BaK2HfSe3S (space group P1)
functional: PBEsol
unit cell volume (8 atoms): 255.5 Å³

Zr2Re (space group P42/mnm)
functional: r2SCAN
unit cell volume (30 atoms): 588.6 Å³

monoclinic Pd5Ag4 (space group C2/m, monoclinic)
functional: PET-OMAD-S (machine-learned potential)
unit cell volume: 277.9 Å³
number of atoms in the cell: 18

CsNa2As (space group Pmmn)
functional: r2SCAN+rVV10
unit cell volume: 265.0 Å³
number of formula units Z: 2
volume per atom: 33.12 Å³